r2SCAN predicts that Y4PdGe8 in Pmm2 has a width of hyperbolic range of 0.00 eV and a mean interband ε2 from 800 to 2500 nm of 30. r²SCAN+rVV10 predicts that Ti2NbPd in P4/mmm has a volume of 16.2 Å³ per atom.